First-principles data

Hg0.25Mg0.75Se0.8125Te0.1875/In0.0625Al0.6875Ga0.25Sb on GaSb(110) by HSE06 + spin-orbit coupling → hole barrier from the first layer into the second -1.493 eV, theoretical first layer's gap 1.947 eV, theoretical second layer's gap 1.265 eV
cubic dicalcium germanide, v_Ge, at the chemical potential limit most favorable to the defect by r2SCAN with HSE06 band edges (remark: further charges may be stable) → formation energy with Fermi level in mid gap 0.33 eV
ordered BeZn0.25Cd0.75Se2 (P1, #1) by r2SCAN → static permittivity 9.2
calcium ferrite-type CaAl2O4 (Pnma), at 600 K by r2SCAN → lattice thermal conductivity within one 100 nm grain (a) 4.5 W/(m K), lattice thermal conductivity within one 100 nm grain (b) 9.6 W/(m K), lattice thermal conductivity within one 100 nm grain (c) 4.3 W/(m K)
Ta2Nb6W (P-1, #2) by r2SCAN → elastic constant (C11) 234 GPa, elastic constant (C12) 173 GPa, elastic constant (C13) 167 GPa, elastic constant (C22) 252 GPa, elastic constant (C23) 162 GPa, elastic constant (C33) 249 GPa
ordered Ta0.5Nb0.5Rh (P4/mmm, #123) by r2SCAN → states at Fermi level with spin-orbit coupling 0.76 per eV per atom, cohesive energy with spin-orbit coupling 6.57 eV/atom
Ca2MgMn2O8·2H2O (P-1, #2) by r2SCAN+U → energy above hull 70 meV/atom, density 3.20 g/cm³
B2 MnV by SCAN → density of states within about 0.2 eV of the Fermi level 0.253 states/eV per atom, mean Fermi velocity 6.198 10⁵ m/s
SrPdBr6 (R-3, #148) by PBEsol+DMFT → largest lasting moment of a d shell in the paramagnet 0.000 μB, largest instantaneous moment of a d shell 1.010 μB
LaPt2Zn2 (I4/mmm, #139) by r2SCAN → bulk modulus 117 GPa
Na2LaNdSe4 (P2/m, #10) by r2SCAN+rVV10 → field gradient Vzz (La) 2.90 ×10²¹ V/m², field gradient's asymmetry (La) 0.07, quadrupole coupling size (La) 14.5 MHz, highest NQR line (La) 3.10 MHz
TiCr2 (Fd-3m), (311) surface, no spin by r2SCAN → work function 4.09 eV
Li2BeCl4 (Pnma, #62) by r2SCAN → electron mass (along b) 0.45 m_e, electron mass (along a) 0.54 m_e, electron mass (along c) 0.56 m_e
ordered Cd0.5Hg0.5S (P3m1, #156), +2.4% (0001) biaxial strain by PET-OMat-S (machine-learned potential) → volume 27.3 Å³ per atom
Li(110) coating on LaOCl(001) by r2SCAN+rVV10 (remark: this method failed a lab check: a work of adhesion's change between two substrates) → work of separation 0.320 J/m², work of adhesion (at most twice the metal's surface energy) 0.322 J/m², contact angle 114 degrees
AgMnTe2 (P21/m) by r2SCAN+rVV10 (remark: metallic, and in good metals electrons carry most of the heat) → bulk over shear modulus 2.99, longitudinal sound speed 2.96 km/s, transverse sound speed 1.42 km/s, mean sound speed 1.60 km/s, Debye temperature 161 K, minimum lattice thermal conductivity 0.37 W/(m K)
La7Br12Cl (R-3, #148) by r2SCAN+rVV10 → field gradient Vzz (Cl) -1.79 ×10²¹ V/m², field gradient's asymmetry (Cl) 0.00, quadrupole coupling size (Cl) 3.54 MHz, highest NQR line (Cl) 1.77 MHz
Sr8PdGe2 (C2/m, #12) by r2SCAN → electrons per atom (filled shells, Pd 4d) 9.7, band centre from the Fermi level (filled shells, Pd 4d) -2.64 eV, electrons per atom (filled shells, Ge 4s) 1.8, band centre from the Fermi level (filled shells, Ge 4s) -7.93 eV, electrons per atom (filled shells, Ge 4p) 4.4, band centre from the Fermi level (filled shells, Ge 4p) -1.65 eV
AgLu2AsSe2 (I-4m2, #119) by optB88-vdW (remark: without LO-TO splitting) → top optical phonon 202 cm⁻¹
CoRh3Bi4P4 (P1, #1), -2% (100) biaxial strain by CHGNet 0.3.0 (machine-learned potential) → volume 19.7 Å³ per atom
Zr2CuH2 (I4/mmm, #139) by PBEsol → lowest optical phonon at the zone centre (negative if imaginary) 129.3 cm⁻¹
cubic AuZn(100) on a hcp Os(10-10) substrate by r2SCAN+rVV10 → work of separation 3.86 J/m², shortest distance across 2.60 Å, contact potential -0.67 eV
(10-11) V2Fe3Ge2 surface (R3m, #160), terminated by half a layer of Ge, with Fe, V, Fe, Ge and Fe beneath and, on the other side, terminated by half a layer of Ge, with V beneath by r2SCAN → mean surface energy 2.75 J/m², mean tensile surface stress averaged over directions 2.4 N/m
Ba2Zr6BCl17 (I4/m, #87), 300 K by r2SCAN+rVV10 → median free path (heat carriers) 15 nm, median speed (heat carriers) 1.6 km/s, median lifetime (heat carriers) 8.9 ps